Crystal; Space group; Theory; Result
monoclinic NbAuTl2O4; Cm, No. 8; r²SCAN+rVV10; conventional cell volume (16 atoms) 293.4 Å³
Cu2MnSnTeSe3; Cm; SevenNet-0 (machine-learned potential); "conventional cell volume 409.6 Å³; number of formula units Z 2"
rhombohedral ordered AlP0.5As0.5; R3m, No. 160; PET-MAD-S 1.6 (machine-learned potential); "conventional cell volume (hexagonal axes, 12 atoms) 260.4 Å³; volume per atom 21.70 Å³"
Nd2InTl; P4/mmm; r2SCAN meta-GGA; conventional cell volume (4 atoms) 120.2 Å³
rhombohedral ordered Ba0.5Ca0.5F2; R-3m, No. 166; PET-MAD-S 1.6+D3(BJ) (machine-learned potential); "conventional cell volume (hexagonal axes) 295.7 Å³; number of atoms in the cell 18; volume per atom 16.43 Å³"
Mg3Zn2S5; C2/m; MACE-MPA-0 (machine-learned potential); "conventional cell volume 344.8 Å³; number of atoms in the cell 20; volume per atom 17.24 Å³"
SrGa2; P6/mmm; MACE-MPA-0 (machine-learned potential); conventional cell volume (3 atoms) 78.27 Å³
monoclinic CaSr2BaTe4; P2/m, No. 10; r²SCAN+SOC; "conventional cell volume 304.4 Å³; number of formula units Z 1"
C15 Co2Zr; Fd-3m, No. 227; HSE06 hybrid DFT; conventional cell volume (24 atoms) 316.5 Å³
MgHg2Zn3S6; P3m1; r²SCAN+D3(BJ)-ATM; "conventional cell volume (Z = 1) 262.2 Å³; volume per atom 21.85 Å³"
NaAg2PCl6; R3; SevenNet-0+D3(BJ) (machine-learned potential); "conventional cell volume (hexagonal axes, 30 atoms) 851.5 Å³; volume per atom 28.38 Å³"
K2AgAuSe2; P-6m2; r2SCAN meta-GGA; "conventional cell volume (6 atoms) 163.6 Å³; volume per atom 27.26 Å³"
orthorhombic InPt4La; Cmmm, No. 65; PET-OMat-S (machine-learned potential); conventional cell volume (12 atoms) 239.7 Å³
orthorhombic Ru3TiB2; Amm2, No. 38; r2SCAN meta-GGA; "conventional cell volume 804.2 Å³; number of formula units Z 12"
trigonal AlGa3N4; P3m1, No. 156; PET-OMAD-S (machine-learned potential); "conventional cell volume 89.25 Å³; number of formula units Z 1"
PrFeCo4; P-6m2; r2SCAN meta-GGA; "conventional cell volume (6 atoms) 87.90 Å³; volume per atom 14.65 Å³"
GeSi5C6; P3m1; GGA-PBE; "conventional cell volume (Z = 1) 129.3 Å³; volume per atom 10.77 Å³"
orthorhombic CuC2N3; Cmcm, No. 63; r²SCAN+rVV10; conventional cell volume (Z = 4) 304.6 Å³
LaYTe3; P3m1; MACE-MPA-0 (machine-learned potential); conventional cell volume (Z = 1) 178.4 Å³
trigonal GeBi2Ga2Se7; P-3m1, No. 164; rVV10; conventional cell volume (12 atoms) 310.6 Å³
tetragonal Pt2LaSi2; I4/mmm, No. 139; r2SCAN meta-GGA; "conventional cell volume 183.5 Å³; number of atoms in the cell 10"
monoclinic VLi2O2F; C2/m, No. 12; r²SCAN+U; "conventional cell volume 209.8 Å³; number of formula units Z 4"
tetragonal LaSrBa10; I4/mmm, No. 139; HSE06 hybrid DFT; "conventional cell volume 1507 Å³; number of atoms in the cell 24; volume per atom 62.78 Å³"
Zn2SnO4; Imma; r²SCAN+D3(BJ); "conventional cell volume 646.5 Å³; number of formula units Z 8"
orthorhombic Ir3SiO8; Immm, No. 71; HSE06 hybrid DFT; conventional cell volume (Z = 2) 235.8 Å³
hexagonal Co7Tb2B3; P6/mmm, No. 191; r2SCAN meta-GGA; "conventional cell volume (24 atoms) 276.2 Å³; volume per atom 11.51 Å³"
monoclinic SnPb3S4; P21/m, No. 11; r²SCAN+rVV10; "conventional cell volume (16 atoms) 412.7 Å³; volume per atom 25.80 Å³"
trigonal Ra2NH; P-3m1, No. 164; r²SCAN+rVV10; conventional cell volume (Z = 1) 98.64 Å³
monoclinic Al4As3P; Pm, No. 6; DFT-LDA; "conventional cell volume 179.6 Å³; number of formula units Z 1"
Ba5SbTe2I2; C2/m; r²SCAN+rVV10; "conventional cell volume 863.4 Å³; number of atoms in the cell 20; volume per atom 43.17 Å³"
L10 FeNi; P4/mmm, No. 123; GGA-PBE; "conventional cell volume 22.61 Å³; number of formula units Z 1; volume per atom 11.30 Å³"
tetragonal Sn2YbCa; P4/mmm, No. 123; r2SCAN meta-GGA; conventional cell volume (Z = 1) 108.3 Å³